Simulation summary

LaRhIn4Si2 (P4/mmm) was studied in HSE06, where its unit-cell volume equals 176.6 Å³, its number of formula units Z equals 1 and its volume per atom equals 22.07 Å³.